{"compound": "NiAuSn2", "space_group": "Pmmn", "method": "PBEsol+DMFT", "electronic specific-heat coefficient γ [mJ/(mol K²)]": 4.296}
{"compound": "ullmannite-type NiSbSe", "method": "r2SCAN", "energy above the convex hull [meV atom⁻¹]": 0.0, "cohesive energy per atom [eV per atom]": 3.55, "density of states at the Fermi energy [per eV per atom]": 0.46, "bare electronic specific heat coefficient γ [mJ/(mol K²)]": 3.24, "calculated density [g/cm^3]": 7.59, "formation energy E_f calculated with spin–orbit coupling (SOC) [eV per atom]": -0.307}
{"compound": "tetragonal SrPdAlSi2", "space_group": "I-4m2", "method": "r2SCAN", "energy above the convex hull [meV atom⁻¹]": 9, "cohesive energy per atom [eV per atom]": 4.39, "density of states at the Fermi energy [per eV per atom]": 0.24, "bare electronic specific heat coefficient γ [mJ/(mol K²)]": 2.80, "calculated density [g/cm^3]": 4.94}
{"compound": "tetragonal La6PdAg", "space_group": "I4/mmm", "method": "r2SCAN", "energy above the convex hull [meV atom⁻¹]": 43, "cohesive energy per atom [eV per atom]": 4.07, "density of states at the Fermi energy [per eV per atom]": 1.24, "bare electronic specific heat coefficient γ [mJ/(mol K²)]": 23.44, "calculated density [g/cm^3]": 6.79}
{"compound": "Au2RuBr6", "space_group": "R-3", "method": "PBEsol+DMFT", "electronic specific-heat coefficient γ [mJ/(mol K²)]": 33.993}
{"compound": "trigonal LiYMo3O8", "space_group": "P3m1", "method": "r2SCAN+U", "molar heat capacity at constant volume at 50 K [J/(mol K)]": 34, "molar heat capacity at constant volume at 100 K [J/(mol K)]": 90, "molar heat capacity at constant volume at 200 K [J/(mol K)]": 187, "molar heat capacity at constant volume at 298 K [J/(mol K)]": 243, "molar heat capacity at constant volume at 600 K [J/(mol K)]": 299, "molar heat capacity at constant volume at 1000 K [J/(mol K)]": 315}
{"compound": "tetragonal HfPtNi2", "space_group": "P4/mmm", "system": "lattice fixed to that of HfPtPd2", "method": "PBEsol+DMFT", "electronic specific-heat coefficient γ [mJ/(mol K²)]": 3.728}
{"compound": "Sc3Ge", "space_group": "P42/n", "method": "r2SCAN", "energy above the convex hull [meV atom⁻¹]": 41, "cohesive energy per atom [eV per atom]": 4.56, "density of states at the Fermi energy [per eV per atom]": 0.93, "bare electronic specific heat coefficient γ [mJ/(mol K²)]": 8.76, "calculated density [g/cm^3]": 3.93}